DFT results

AlLa6Se5 (space group C2/m, #12)
functional: r²SCAN+rVV10
shear modulus G: 35.6 GPa
Young modulus: 90.7 GPa
Poisson ratio (ν): 0.27
crystal density: 5.98 g/cm³
bulk modulus (K): 67.1 GPa
universal anisotropy index (5G_V/GR + KV/KR − 6): 2.1